Simulation summary

When a film of Ti<sub>3</sub>O(0001) on rhombohedral InSe(0001) is calculated with r²SCAN+rVV10, the shortest distance across the interface is 2.45 Å and the interface dipole potential is -0.65 eV.